| crystal | space group | method | remark | result |
|---|---|---|---|---|
| Mo3Pd | Pm-3m | MACE-MPA-0 (machine-learned potential) | - | unit-cell volume 62.48 Å³; number of atoms in the cell 4; volume per atom 15.62 Å³ |
| C6H18Si2Se | C2/c | HSE06+D3 | - | unit-cell volume (108 atoms) 1114 Å³; volume per atom 10.32 Å³ |
| Zr2VSe6 | R-3 | r2SCAN+D3(BJ) | - | unit-cell volume (hexagonal axes, 27 atoms) 641.3 Å³ |
| Ti3Ag | Pm-3m | LDA | - | unit-cell volume (Z = 1) 63.79 Å³ |
| Sr3WP4 | P2_1/c | r2SCAN+rVV10 | - | unit-cell volume 868.2 Å³; number of atoms in the cell 32 |
| Ti6Ga2O | Fm-3m | r2SCAN | - | unit-cell volume 529.6 Å³; number of atoms in the cell 36 |
| zinc monosulfide (ZnS) | P6_3mc | PBEsol | - | unit-cell volume (Z = 14) 537.5 Å³ |
| LiLa2TaO6 | P21/c | PBEsol | - | unit-cell volume 254.2 Å³; number of atoms in the cell 20 |
| KVMoF6 | P312 | r2SCAN+U | - | unit-cell volume (9 atoms) 149.7 Å³ |
| TiV3NiZn | I4/mmm | HSE06 | - | unit-cell volume (24 atoms) 320.1 Å³; volume per atom 13.34 Å³ |
| ScInN2 | P-4m2 | SevenNet-l3i5 (machine-learned potential) | - | unit-cell volume 60.91 Å³; number of formula units Z 1; volume per atom 15.23 Å³ |
| Rb4ZnSb2 | R-3m | r2SCAN | - | unit-cell volume (hexagonal axes) 1002 Å³; number of atoms in the cell 21; volume per atom 47.73 Å³ |
| Cd2HgSeTe2 | Cm | Stillinger-Weber (force field) | - | unit-cell volume (Z = 2) 380.8 Å³ |
| Hf5CoZn4 | P4/mmm | r2SCAN | - | unit-cell volume (Z = 1) 173.2 Å³ |
| cubic lead(II) titanate | Pm-3m | PBE | - | unit-cell volume (5 atoms) 62.14 Å³ |
| CuInSn | F-43m | PBEsol | - | unit-cell volume (12 atoms) 252.6 Å³ |
| Na4SSe | P4/mmm | PBEsol | - | unit-cell volume 146.6 Å³; number of formula units Z 1 |
| In2AlGaS6 | P1 | PBEsol | - | unit-cell volume 237.6 Å³; number of atoms in the cell 10; volume per atom 23.76 Å³ |
| Co2Ag3Al3 | P4/mmm | HSE06 | doubtful | unit-cell volume 120.5 Å³; number of formula units Z 1; volume per atom 15.06 Å³ |
| α-cristobalite silicon(IV) oxide | P4_12_12 | rigid-ion Morse (force field) | - | unit-cell volume 159.7 Å³; number of atoms in the cell 12; volume per atom 13.31 Å³ |
| Ba4Mo3O10 | C2/m | r2SCAN+U | - | unit-cell volume (34 atoms) 494.0 Å³ |
| LaOsH6 | R-3m | r2SCAN | - | unit-cell volume (hexagonal axes) 235.2 Å³; number of formula units Z 3 |
| Ga2AlN3 | P3m1 | revPBE | - | unit-cell volume (6 atoms) 71.18 Å³; volume per atom 11.86 Å³ |
| LaAu2ZnSi2 | P-3m1 | HSE06 | - | unit-cell volume 114.8 Å³; number of atoms in the cell 6 |